First-principles data

At the r²SCAN level, InMg2PN4 (Pmn21, #31) shows a volume of the conventional unit cell (Z = 2) of 190.6 Å³.